formula	symmetry	method	RPA ferromagnetic stabilization energy [meV per magnetic atom]
Cu2MgP2O8	P-1, No. 2	the RPA on the spins' coupling (on r²SCAN+U's orbitals)	-5